Calculated properties

Y2PdIn8 [P4/mmm] by r2SCAN → ΔE_hull 2 meV atom⁻¹, cohesive energy per atom 3.39 eV atom⁻¹, N(EF) 0.38 per eV per atom, bare Sommerfeld coefficient 9.8 mJ/(mol K²), density ρ 7.63 g/cm^3
ordered SnTe0.5Se0.5 [R3m, #160] by r2SCAN+rVV10 → ΔE_hull 86 meV atom⁻¹, cohesive energy per atom 3.33 eV atom⁻¹, N(EF) 0.05 per eV per atom, bare Sommerfeld coefficient 0.24 mJ/(mol K²), density ρ 5.90 g/cm^3, E_form (SOC) -0.286 eV atom⁻¹
RhPtSi [F-43m] by r2SCAN → ΔE_hull 0.0 meV atom⁻¹, cohesive energy per atom 6.13 eV atom⁻¹, N(EF) 0.31 per eV per atom, bare Sommerfeld coefficient 2.19 mJ/(mol K²), density ρ 12.2 g/cm^3, E_form (SOC) -0.847 eV atom⁻¹
RuPd7 [Fm-3m] by r2SCAN → ΔE_hull 89 meV atom⁻¹, cohesive energy per atom 4.29 eV atom⁻¹, N(EF) 1.34 per eV per atom, bare Sommerfeld coefficient 25.20 mJ/(mol K²), density ρ 11.79 g/cm^3
amorphous Ni0.63Al0.29Ta0.08 by r2SCAN (remark: a learned potential made the glass; some cells are partly ordered) → vibrational contribution to the entropy at 300 K 3.44 k_B per atom, phonon zero-point energy 39.9 meV atom⁻¹
ZrSc2N [Immm, #71] by r2SCAN → ΔE_hull 106 meV atom⁻¹, cohesive energy per atom 5.63 eV atom⁻¹, N(EF) 0.77 per eV per atom, bare Sommerfeld coefficient 7.28 mJ/(mol K²), density ρ 4.41 g/cm^3
VTi2HfSe8 [P2/m, #10] by PBEsol+DMFT → Sommerfeld constant 52.43 mJ/(mol K²)
Li3CaZn8 [P3m1] by r2SCAN → ΔE_hull 32 meV atom⁻¹, cohesive energy per atom 1.76 eV atom⁻¹, N(EF) 0.33 per eV per atom, bare Sommerfeld coefficient 9.2 mJ/(mol K²), density ρ 4.91 g/cm^3
Eu5Si3O12F [P-1, #2] by r2SCAN → ΔE_hull 0.0 meV atom⁻¹, cohesive energy per atom 6.26 eV atom⁻¹, N(EF) 1.17 per eV per atom, bare Sommerfeld coefficient 58.0 mJ/(mol K²), density ρ 6.24 g/cm^3
Ba2P2TeO9 [P-1, #2] by r2SCAN → phonon entropy at 50 K 32 J/(mol K), phonon entropy at 100 K 97 J/(mol K), phonon entropy at 200 K 210 J/(mol K), phonon entropy at 298 K 300 J/(mol K), phonon entropy at 600 K 496 J/(mol K), phonon entropy at 1000 K 661 J/(mol K)
GaZnCu2La [I-4m2, #119] by r2SCAN → ΔE_hull 61 meV atom⁻¹, cohesive energy per atom 3.55 eV atom⁻¹, N(EF) 0.76 per eV per atom, bare Sommerfeld coefficient 8.90 mJ/(mol K²), density ρ 7.30 g/cm^3
CuAgNiCo [Pmm2, #25], under uniaxial strain of +1% in the [001] direction by PBEsol+DMFT → Sommerfeld constant 100.40 mJ/(mol K²)
Hf3Si2 [P4/mbm] by r2SCAN, harmonic, at constant volume → harmonic heat capacity CV at 298 K (r2SCAN) 113.0 J/(mol K)
amorphous Si79B21 oxynitride with 40% N by r2SCAN+rVV10 (remark: a learned potential made the glass) → vibrational contribution to the entropy at 300 K 1.40 k_B per atom, phonon zero-point energy 113 meV atom⁻¹
MgCdZn2O4 [I-42m] by r2SCAN → CV,m at 50 K 32.0 J/(mol K), CV,m at 100 K 69.6 J/(mol K), CV,m at 200 K 127.2 J/(mol K), CV,m at 298 K 158.4 J/(mol K), CV,m at 600 K 187.2 J/(mol K), CV,m at 1000 K 195.2 J/(mol K)
TiHfO [P2/m, #10] by PBEsol+DMFT → Sommerfeld constant 2.523 mJ/(mol K²)
GaCr4GeN2 [P-6m2, #187] by r2SCAN → ΔE_hull 65 meV atom⁻¹, cohesive energy per atom 4.19 eV atom⁻¹, N(EF) 0.53 per eV per atom, bare Sommerfeld coefficient 9.92 mJ/(mol K²), density ρ 6.70 g/cm^3
RuMoTi2 [Fm-3m, #225] by PET-OMAD-S (machine-learned potential) → lowest zone-center optical phonon frequency (negative if imaginary) 182.2 1/cm, direction-averaged CLTE at 300 K 7.801 ×10⁻⁶ K⁻¹, Gruneisen gamma at 300 K 1.666, Cp(300 K) 93.44 J/(mol K), entropy S at T = 298.15 K 114.88 J/(mol K)
Ni2CuSn [Fm-3m] by PBEsol+DMFT → Sommerfeld constant 5.768 mJ/(mol K²)
Zr5Fe2Bi [I4/mcm] by r2SCAN → ΔE_hull 115 meV atom⁻¹, cohesive energy per atom 5.14 eV atom⁻¹, N(EF) 0.77 per eV per atom, bare Sommerfeld coefficient 14.40 mJ/(mol K²), density ρ 7.74 g/cm^3, E_form (SOC) -0.118 eV atom⁻¹
NbPaO5 [C2/m, #12], element: O by harmonic phonons in HSE06 (as a correction to r2SCAN's) → HSE06 ratio of the top to the bottom of the first phonon gap (1 if gapless) 1, E_ZPE from HSE06 phonons 60.8 meV atom⁻¹, S_vib (298 K, HSE06) 156.1 J/(mol K), lattice heat capacity at 298 K from HSE06 harmonic phonons 138.6 J/(mol K), O-projected mean phonon frequency ⟨ω⟩ from HSE06 374 1/cm, average force constant of oxygen (HSE06) 182 N/m
Sn4P3 [R-3m] by r2SCAN → phonon entropy at 50 K 35.7 J/(mol K), phonon entropy at 100 K 100.8 J/(mol K), phonon entropy at 200 K 198.8 J/(mol K), phonon entropy at 298 K 263.2 J/(mol K), phonon entropy at 600 K 382.2 J/(mol K), phonon entropy at 1000 K 470.4 J/(mol K)
LaFrF4 [Pnma, #62] by r2SCAN → CV,m at 50 K 41.4 J/(mol K), CV,m at 100 K 85.8 J/(mol K), CV,m at 200 K 125.4 J/(mol K), CV,m at 298 K 137.4 J/(mol K), CV,m at 600 K 146.4 J/(mol K), CV,m at 1000 K 148.8 J/(mol K)
NiMgCa [Pnma, #62] by r2SCAN → ΔE_hull 67 meV atom⁻¹, cohesive energy per atom 2.88 eV atom⁻¹, N(EF) 0.45 per eV per atom, bare Sommerfeld coefficient 3.15 mJ/(mol K²), density ρ 3.25 g/cm^3
InNiO3 [R3c], (11-20) surface, 7.8 Å film by PBEsol+DMFT → Sommerfeld constant 19.700 mJ/(mol K²)
Pt2PdMg8 [Immm, #71] by r2SCAN → ΔE_hull 34 meV atom⁻¹, cohesive energy per atom 3.21 eV atom⁻¹, N(EF) 0.30 per eV per atom, bare Sommerfeld coefficient 7.9 mJ/(mol K²), density ρ 5.73 g/cm^3, E_form (SOC) -0.547 eV atom⁻¹
ordered PtTe1.5Se0.5 [C2/m, #12] by r2SCAN+rVV10 → ΔE_hull 16 meV atom⁻¹, cohesive energy per atom 4.16 eV atom⁻¹, N(EF) 0.36 per eV per atom, bare Sommerfeld coefficient 2.58 mJ/(mol K²), density ρ 9.86 g/cm^3, E_form (SOC) -0.393 eV atom⁻¹
CoPt2Pd [P4/mmm], on the lattice of CoPt2Ni by PBEsol+DMFT → Sommerfeld constant 30.908 mJ/(mol K²)
In3Hg2CeBr6 [C2/m, #12] by r2SCAN+U → ΔE_hull 63 meV atom⁻¹, N(EF) 0.014 per eV per atom, bare Sommerfeld coefficient 0.4 mJ/(mol K²), density ρ 5.15 g/cm^3, D(EF) with spin-orbit interaction 0.013 per eV per atom
Sc3Cu8Zn [R3m] by r2SCAN → ΔE_hull 31 meV atom⁻¹, cohesive energy per atom 3.94 eV atom⁻¹, N(EF) 0.61 per eV per atom, bare Sommerfeld coefficient 17.4 mJ/(mol K²), density ρ 6.91 g/cm^3
ordered In0.5Al0.5N [Pmc21, #26] by r2SCAN → CV,m at 50 K 4.6 J/(mol K), CV,m at 100 K 12.2 J/(mol K), CV,m at 200 K 25.4 J/(mol K), CV,m at 298 K 34.6 J/(mol K), CV,m at 600 K 45.0 J/(mol K), CV,m at 1000 K 48.0 J/(mol K)
amorphous Al0.42Te0.58O1.79 by r2SCAN+rVV10 (remark: a learned potential made the glass) → vibrational contribution to the entropy at 300 K 2.43 k_B per atom, phonon zero-point energy 72.9 meV atom⁻¹